Compound, Space group, Case, Theory, Remark, Result
AuTeSe, P3m1, -, r²SCAN+rVV10, -, reflectance (λ = 450 nm) 76 %; reflectance (λ = 550 nm) 86 %; reflectance (λ = 633 nm) 87 %; reflectance (λ = 650 nm) 87 %
GeH/In2Se3-up heterobilayer, -, -, HSE06 with r²SCAN's spin-orbit shift, "unreliable, as it has next to no gap", calculated band gap of the bottom layer 1.50 eV; calculated band gap of the top layer 1.95 eV
CrRh6Sn, P4/mmm, -, r²SCAN, -, E_f -0.21 eV/atom
BaLaAu₂Zn₂, P3̄m1, -, r²SCAN, -, magnitude of the La quadrupole coupling constant 5.73 MHz; frequency of the uppermost La NQR line 1.23 MHz; electric field gradient V_zz at Zn 8.97 ×10²¹ V/m²; EFG asymmetry parameter η at the Zn site 0.00; magnitude of the Zn quadrupole coupling constant 26.5 MHz; frequency of the uppermost Zn NQR line 7.94 MHz
Mg₂In₂S₅, P3̄m1, -, r²SCAN, -, atomic volume 22.7 Å3/atom
Ca2N2F, C2/c, +1% biaxial strain in the (001) plane, GGA-PBEsol, -, wavenumber of the lowest-lying optical phonon at the Brillouin zone centre (negative if imaginary) 138.3 cm-1
YZrN₂, R3̄m, -, r²SCAN, -, Δa/a (%) per 1% ΔV/V 0.34; axial strain ε_c (%) at a volume strain of 1% 0.32
MoCuAl₂, P4/mmm, -, SevenNet-l3i5 (machine-learned potential), -, wavenumber of the lowest-lying optical phonon at the Brillouin zone centre (negative if imaginary) 140.4 cm-1
Ama2 Sr2GeSe4(010) on C2221 BaNb2O6(010), -, -, r²SCAN+rVV10, -, interfacial work of separation 1.22 J/m²; shortest nearest-neighbour distance across the interface 2.42 Å; dipole potential step across the interface -0.46 eV
In₃Ga₄SbAs₆, R3m, -2% biaxial strain in the (0001) plane, PET-OMAD-S (machine-learned potential), -, atomic volume 25.2 Å3/atom
Sr3ZnIrO6, C2/c, -, PBEsol+U, -, highest polar LO phonon frequency 634 cm-1
SrCr₂P₂, I4/mmm, -, r²SCAN, -, square root of the per-axis mean-square displacement (MSD) of Sr at 0 K 0.044 Å; square root of the per-axis mean-square displacement (MSD) of Cr at 0 K 0.044 Å; square root of the per-axis mean-square displacement (MSD) of P at 0 K 0.050 Å